{"compound": "PtSnS3Se", "space_group": "P3m1, trigonal", "method": "rVV10", "remark": "doubtful: it relaxed to a cell whose proportions differ from the given one's by over 8%", "volume of the unit cell [Å³]": 132.6, "number of atoms in the cell": 6}
{"compound": "AgPtScMg", "space_group": "F-43m, cubic", "method": "PET-OMAD-S (machine-learned potential)", "volume of the unit cell [Å³]": 274.5, "number of atoms in the cell": 16}
{"compound": "BiPd4In4Sb3", "space_group": "P-43m, cubic", "method": "hybrid DFT (HSE06)", "volume of the unit cell [Å³]": 275.2, "number of atoms in the cell": 12}
{"compound": "PbPt6Si2", "space_group": "P-6, hexagonal", "method": "DFT (PBEsol)", "volume of the unit cell (Z = 1) [Å³]": 141.4}